Mg5Rh6Si (space group Cmmm, #65) by r2SCAN meta-GGA -> DOS at EF 0.35 per eV per atom